{"formula": "InGa4Sb5", "sg": "I-4", "experiment": "Ga0.8In0.2Sb (alloy, F-43m): thermal conductivity 0.068 W/(cm K) (polycrystal, 300 K)", "xc": "r²SCAN", "lowest optical phonon at the zone centre (negative if imaginary) [cm⁻¹]": 64.33, "mean lattice thermal conductivity at 300 K [W/(m K)]": 17.68, "lattice thermal conductivity across the c axis at 300 K [W/(m K)]": 17.71, "lattice thermal conductivity along the c axis at 300 K [W/(m K)]": 17.64, "mean lattice thermal conductivity at 300 K with a single isotope of each element [W/(m K)]": 17.89}
{"formula": "Ca6AgAuSn4", "sg": "I4/mmm", "xc": "HSE", "lowest optical phonon at the zone centre (negative if imaginary) [cm⁻¹]": 29.88}
{"formula": "RbCsMgBrCl3", "sg": "I4mm", "case": "+2% biaxial strain in the (001) plane", "xc": "GGA-PBEsol", "lowest optical phonon at the zone centre (negative if imaginary) [cm⁻¹]": 45.49}
{"formula": "cubic IrZnCuGa", "sg": "F-43m", "xc": "GGA-PBEsol", "lowest optical phonon at the zone centre (negative if imaginary) [cm⁻¹]": 120.9}
{"formula": "tetragonal MgAuZn2Se4", "sg": "I-42m", "case": "+2.4% (001) biaxial strain, out-of-plane dimension fixed", "xc": "PET-OMAD-S (machine-learned potential)", "lowest optical phonon at the zone centre (negative if imaginary) [cm⁻¹]": 39.89}
{"formula": "orthorhombic ordered Rb0.5Li0.5Br", "sg": "Immm", "case": "uniaxial strain ∥ [100]: -1.5%", "xc": "r²SCAN", "lowest optical phonon at the zone centre (negative if imaginary) [cm⁻¹]": 26.16, "mean electronic relative permittivity": 2.612, "long-wavelength refractive index (mean over directions)": 1.616}
{"formula": "tetragonal SrRuO3", "sg": "I4/mcm", "case": "(110) biaxial strain, ε = +1%", "xc": "PET-OMat-S (machine-learned potential)", "lowest optical phonon at the zone centre (negative if imaginary) [cm⁻¹]": -81.40}
{"formula": "tetragonal LiSr2CuO4", "sg": "P4/mmm", "case": "lattice fixed to that of LiSr2AgO4", "xc": "HSE03+SOC", "lowest optical phonon at the zone centre (negative if imaginary) [cm⁻¹]": -75.58}
{"formula": "monoclinic ordered Zn0.5Cd0.5HOF", "sg": "Pm", "xc": "r2SCAN+D3(BJ)-ATM", "lowest optical phonon at the zone centre (negative if imaginary) [cm⁻¹]": 76.47, "mean electronic relative permittivity": 2.887, "long-wavelength refractive index (mean over directions)": 1.699}
{"formula": "orthorhombic SeO2", "sg": "Pmc21", "case": "uniaxial strain ∥ [010]: +2%", "xc": "rVV10", "remark": "doubtful: it relaxed to a cell whose proportions differ from the given one's by over 8%", "lowest optical phonon at the zone centre (negative if imaginary) [cm⁻¹]": 28.93}
{"formula": "NaAlS2", "sg": "P-3m1", "xc": "LDA", "lowest optical phonon at the zone centre (negative if imaginary) [cm⁻¹]": 139.4, "mean electronic relative permittivity": 5.415, "long-wavelength refractive index (mean over directions)": 2.327, "birefringence (extraordinary less ordinary index)": -0.236}
{"formula": "cubic In2AuAg", "sg": "Fm-3m", "xc": "GGA-PBEsol", "lowest optical phonon at the zone centre (negative if imaginary) [cm⁻¹]": 60.28}
{"formula": "tetragonal WRuPtNi", "sg": "I-4m2", "xc": "GGA-PBEsol", "lowest optical phonon at the zone centre (negative if imaginary) [cm⁻¹]": 134.5, "resistivity from phonons at 300 K (in the basal plane) [μΩ cm]": 22.07, "resistivity from phonons at 300 K (along c) [μΩ cm]": 16.11, "electron-phonon coupling constant λ": 0.343, "electrons' mean free path at 300 K [nm]": 5.563}
{"formula": "trigonal Co2AgAl", "sg": "P3m1", "case": "uniaxial strain ∥ [1-100]: +2%", "xc": "r²SCAN", "lowest optical phonon at the zone centre (negative if imaginary) [cm⁻¹]": 66.68}
{"formula": "trigonal SrBiAsO6", "sg": "P312", "case": "(0001) biaxial strain, ε = -1.2%", "xc": "HSE", "lowest optical phonon at the zone centre (negative if imaginary) [cm⁻¹]": 117.1}
{"formula": "tetragonal NbCoGa2", "sg": "P4/mmm", "case": "uniaxial strain ∥ [100]: -3%", "xc": "MACE-MPA-0 (machine-learned potential)", "lowest optical phonon at the zone centre (negative if imaginary) [cm⁻¹]": 121.9}
{"formula": "monoclinic ordered LuAl0.5Ga0.5N2", "sg": "C2/m", "case": "lattice fixed to that of Sc2AlGaN4", "xc": "r²SCAN", "lowest optical phonon at the zone centre (negative if imaginary) [cm⁻¹]": 126.0, "mean electronic relative permittivity": 7.520, "long-wavelength refractive index (mean over directions)": 2.742}
{"formula": "gamma′-Ni3Al", "case": "uniaxial strain ∥ [001]: -1%", "xc": "r²SCAN", "lowest optical phonon at the zone centre (negative if imaginary) [cm⁻¹]": 217.6}
{"formula": "L12 VRh3", "xc": "HSE", "lowest optical phonon at the zone centre (negative if imaginary) [cm⁻¹]": 121.0}
{"formula": "trigonal Y3AsTe2", "sg": "P-3m1", "case": "+1.5% (0001) biaxial strain, out-of-plane dimension fixed", "xc": "HSE", "lowest optical phonon at the zone centre (negative if imaginary) [cm⁻¹]": 77.94}
{"formula": "tetragonal Ag2ZnSiS4", "sg": "I-4", "xc": "PET-MAD-S 1.6 (machine-learned potential)", "lowest optical phonon at the zone centre (negative if imaginary) [cm⁻¹]": 27.96}
{"formula": "Cd3HgSTe3", "sg": "P3m1", "case": "-1.5% uniaxial strain along [11-20]", "xc": "PET-MAD-S 1.6 (machine-learned potential)", "lowest optical phonon at the zone centre (negative if imaginary) [cm⁻¹]": 20.97}
{"formula": "tetragonal NbRu5Al4", "sg": "P4/mmm", "xc": "PET-MAD-S 1.6 (machine-learned potential)", "lowest optical phonon at the zone centre (negative if imaginary) [cm⁻¹]": 73.68}
{"formula": "tetragonal LaAgTe", "sg": "P4/nmm", "case": "uniaxial strain ∥ [100]: -1.5%", "xc": "GGA-PBEsol", "lowest optical phonon at the zone centre (negative if imaginary) [cm⁻¹]": 34.61}